Computed values

We ran r2SCAN meta-GGA on pyrite-type MgO₂ and found that its mass that the first step gives off as O2 is 28.4 %.